Simulation summary

Mg5CdS4Te2 (P3m1, #156) was studied in r2SCAN meta-GGA, where its conventional cell volume (12 atoms) equals 318.1 Å³.

rock-salt yttrium monoantimonide was studied in MACE-MPA-0 (machine-learned potential), where its conventional cell volume equals 240.6 Å³ and its number of atoms in the cell equals 8.